DFT results

formula & space group & method & result \\
\hline
orthorhombic Zn2Na11O8 & Pmm2 & r²SCAN & conventional cell volume 289.2 Å³; number of formula units Z 1; volume per atom 13.77 Å³ \\
tetragonal lanthanum digermanide (LaGe2) & I4/mmm & r²SCAN & conventional cell volume 163.2 Å³; number of atoms in the cell 6 \\
monoclinic NiNb2 & C2/m & GGA-PBEsol & conventional cell volume (6 atoms) 90.38 Å³ \\
orthorhombic Ga8Pt3U3 & Immm & r²SCAN & conventional cell volume (Z = 2) 520.5 Å³; volume per atom 18.59 Å³ \\
B2CS & I-42d & HSE & conventional cell volume 139.1 Å³; number of formula units Z 4 \\
hexagonal Ag5Pt & P-6m2 & r²SCAN & conventional cell volume 100.8 Å³; number of formula units Z 1; volume per atom 16.80 Å³ \\
tetragonal AgCsTe & P4/nmm & GGA-PBEsol & conventional cell volume (6 atoms) 203.3 Å³; volume per atom 33.89 Å³ \\
211 MAX phase AlTa2C & - & r²SCAN & conventional cell volume 114.1 Å³; number of formula units Z 2 \\
ZnHfRuO6 & P-421m & r²SCAN+rVV10 & conventional cell volume 205.2 Å³; number of atoms in the cell 18 \\
orthorhombic Bi2PbCs2 & Ibam & r²SCAN & conventional cell volume (20 atoms) 1043 Å³ \\
tetragonal CdMgTe2 & I-42d & r²SCAN+rVV10 & conventional cell volume 543.5 Å³; number of formula units Z 4 \\
tetragonal Zr3Ca4O10 & I4/mmm & vdW-DF-C09 & conventional cell volume 473.5 Å³; number of atoms in the cell 34 \\